First-principles data

| Formula | Symmetry | System | Theory | Remark | Formation enthalpy [eV] |
|---|---|---|---|---|---|
| CaLaCo4 | F-43m | neutral Co-on-Ca antisite, 24-atom cell, from the pure elements | AM05 | doubtful: it includes the strain energy of another functional's geometry | 1.49 |
| Sc2InGaN4 | R3m, no. 160 | neutral N-site vacancy (V_N) (next to 6 Sc), relative to the pure elements, supercell of 32 atoms | r2SCAN+D3(BJ)-ATM | - | 4.90 |